Formula  Space group  Case  Functional  Remark  Result
GdBiO4  P2_1/c  -  r2SCAN  -  highest phonon frequency 663 cm-1; highest longitudinal phonon frequency at gamma 663 cm-1; mean phonon frequency 312 cm-1; Debye temperature of the mean phonon frequency 599 K; widest phonon gap 0 cm-1; zero point energy 58.0 meV/atom
LaCdSi2  P-3m1  -  r2SCAN  -  lowest optical phonon at the zone centre (negative if imaginary) 48.16 cm⁻¹
Nb3W2Mo  P2/m  -  HSE06  -  lowest optical phonon at the zone centre (negative if imaginary) 107.7 cm⁻¹
Na2Mn2Cl7  C2/m  -  r2SCAN+U+rVV10  -  formation energy -1.59 eV/atom
Tb3ZrAs4  Cmmm  -  HSE06  -  volume 23.5 Å³/atom
Sr3AgSn3 (10-1) surface  C2/m  -  PBEsol  -  work function 2.98 eV
Gd5YN6  C2/m  -  r2SCAN  -  states at the Fermi level per eV per atom of its element (Gd 5d) 0.014; states at the Fermi level per eV per atom of its element (Gd 4f) 0.003; states at the Fermi level per eV per atom of its element (Y 4d) 0.011; states at the Fermi level per eV per atom of its element (N 2p) 0.028
C9H14ClN3O3  P21  -  r2SCAN+rVV10  -  energy above hull 179 meV/atom; cohesive energy 4.57 eV/atom; density 1.58 g/cm³
Ca2ZrVO6  C2/m  -  r2SCAN+U  -  gap slope with pressure -7.4 meV/GPa; calculated gap slope with log volume 1.30 eV; calculated least direct gap slope with log volume 1.08 eV; log moment slope with log volume 0.44; hydrostatic bulk modulus 177 GPa
Mg2CdZn2Te5  I-4m2  electrons  r2SCAN with spin–orbit coupling  -  Seebeck coefficient at 600 K (doping 1e+18 per cm³) -348 μV/K; Seebeck coefficient at 600 K (doping 1e+19 per cm³) -166 μV/K; Seebeck coefficient at 600 K (doping 1e+20 per cm³) -65 μV/K
Y2Ru2O7  Fd-3m  at 600 K  r2SCAN  -  median free path (heat carriers) 51 nm; median speed (heat carriers) 3.7 km/s; median lifetime (heat carriers) 11 ps
BaSn2  P-3m1  temperature: 300  r2SCAN+rVV10  -  share of the heat-carrying phonons' scattering that is by four-phonon collisions at 300 K by the Boltzmann equation in r2SCAN 10.5 %; free path beyond which half of the heat is carried at 300 K by the Boltzmann equation in r2SCAN 24.9 nm
Sr2BiScO6  P2_1/c  Va_Sr, in the growth that favours it most  r2SCAN with HSE06 band edges  -  formation energy with Fermi level at valence band top (charge +2) 2.73 eV; formation energy with Fermi level at valence band top (charge +1) 3.40 eV; formation energy with Fermi level at valence band top (charge -1) 5.76 eV; formation energy with Fermi level at valence band top (charge -2) 6.95 eV
Ag4Au2Sn  C2/m  -  r2SCAN  -  states at Fermi level with spin-orbit coupling 0.22 per eV per atom
La2InAlO6  P2_1/c  Va_O^{0}, O-rich  HSE06  -  formation energy 4.91 eV
Rb2CdF2Cl2  I4/mmm  -  PET-MAD-S 1.6+D3(BJ) (machine-learned potential)  -  lowest optical phonon at the zone centre (negative if imaginary) 57.49 cm⁻¹
non-crystalline O0.6364La0.1818Si0.1818  -  P_Si  HSE06  this method failed its lab check; a learned potential made the glass  standard deviation over sites of the transition level above valence band (+1/-1) 0.23 eV
WO3 (001) surface  Pbcm  terminated by a half-occupied layer of O, with WO2 beneath  r2SCAN  -  tensile surface stress averaged over directions 4.9 N/m
PrVGe3 (10-10) surface  P6_3/mmc  Ge-terminated, with Pr beneath  r2SCAN  -  outer atoms move out from slab middle (Ge) 0.04 Å
PaZrBr5  P2_1/m  -  r2SCAN+rVV10  -  plasma frequency 0.26 eV; rms Fermi velocity 0.97 ×10⁵ m/s; resistivity times mean free path 819 ×10⁻¹⁶ Ω m²; lowest plasma frequency 0.11 eV; highest plasma frequency 0.40 eV; resistivity times mean free path along best axis 350 ×10⁻¹⁶ Ω m²
PaNp2O6  Immm  -  r2SCAN  -  calculated band gap with spin-orbit coupling 0.00 eV
AlSiCN  P3m1  -  r2SCAN  -  volume 10.4 Å³/atom
LaYO3 (100) (Pnma) covered by Cu2CdSiTe4 (110) (I-42m)  -  -  r2SCAN+rVV10  -  work of separation 0.75 J/m²; shortest distance across 1.80 Å; interface dipole 0.72 eV
interface between Pb (111) and fluorite-structured CeO2 (111)  -  -  r2SCAN+rVV10 with HSE06 band edges  -  electron barrier 0.82 eV